Simulation summary

Calculations on the neutral Sc$_\text{Sn}$ defect (site 2 of 2) in ScAgSn$_{2}$Se$_{4}$ in P2/m (32-atom host supercell, chemical potentials taken from the elemental phases) with rev-vdW-DF2 (remark: doubtful: it includes the strain energy of another functional's geometry) yield a ΔE$_{f}$ of -2.41 eV.
Calculations on a neutral O vacancy in Hg3(BO3)2 in R-3c (O-rich) with r2SCAN+rVV10 yield a ΔE$_{f}$ of 3.64 eV.
With PBEsol, we obtain for the neutral H$_\text{i}$ defect in MnBi$_{2}$Se$_{4}$ in I4$_{1}$/amd (28-atom host supercell, chemical potentials taken from the elemental phases) a ΔE$_{f}$ of 0.59 eV.
Calculations on the neutral V$_\text{B}$ defect in BaBiBO$_{4}$ (barium bismuth oxyborate) in P$\bar{1}$ (28-atom host supercell, chemical potentials taken from the elemental phases) with PBEsol yield a ΔE$_{f}$ of 9.13 eV.
With r2SCAN, we obtain for the neutral Sn$_\text{Zn}$ defect in ordered Ba$_{0.5}$Ca$_{0.5}$ZnSn in P$\bar{3}$m1 (24-atom host supercell, chemical potentials taken from the elemental phases) a ΔE$_{f}$ of 0.41 eV.
With PBEsol, we obtain for a neutral F vacancy (1-fold site) in TlAlF4 in C2/c (24-atom cell, from the pure elements) a ΔE$_{f}$ of 5.52 eV.
With LDA, we obtain for the neutral V$_\text{Y}$ defect (next to 3 Ge and 3 Se) in ordered Y$_{3}$GeSe$_{1.5}$S$_{0.5}$ in P$\bar{1}$ (36-atom host supercell, chemical potentials taken from the elemental phases) (remark: doubtful: it includes the strain energy of another functional's geometry) a ΔE$_{f}$ of 4.19 eV.
With HSE06, we obtain for the neutral V$_\text{Sn}$ defect in CdSnGeO$_{5}$ in C2/c (32-atom host supercell, chemical potentials taken from the elemental phases) (remark: doubtful: it includes the strain energy of another functional's geometry) a ΔE$_{f}$ of 12.40 eV.